Simulation summary

r2SCAN gives K3SbSe3 in R3m (on the lattice of K3SbTe3) a lowest zone-center optical phonon frequency (negative if imaginary) of 41.94 cm^-1, an average high-frequency dielectric constant of 3.686, a directionally averaged long-wavelength refractive index of 1.920 and a signed birefringence (nε − nω) of -0.210. PBEsol predicts that CdSn2ZnTe4 in C2/m has a lowest zone-center optical phonon frequency (negative if imaginary) of 52.00 cm^-1. PET-OMAD-S (machine-learned potential) gives CuCdGaS3 in Cm (-1.5% (001) biaxial strain) a lowest zone-center optical phonon frequency (negative if imaginary) of 55.81 cm^-1. PET-OMAD-S (machine-learned potential) gives Na2YGaS4 in I-4 (remark: doubtful: it relaxed to a cell whose proportions differ from the given one's by over 8%) a lowest zone-center optical phonon frequency (negative if imaginary) of 80.55 cm^-1. rVV10 predicts that ZrWSe3Te in P3m1 has a lowest zone-center optical phonon frequency (negative if imaginary) of 26.57 cm^-1. HSE06+D3 gives LiYCl4 in C2/m a lowest zone-center optical phonon frequency (negative if imaginary) of 69.98 cm^-1. PBEsol gives lead(IV) sulfide in P4_2/mnm a lowest zone-center optical phonon frequency (negative if imaginary) of -84.02 cm^-1. PBEsol gives Cu2In4SbPSe4 in C222 (constrained to the Cu2In4SbPTe4 lattice) a lowest zone-center optical phonon frequency (negative if imaginary) of 46.57 cm^-1.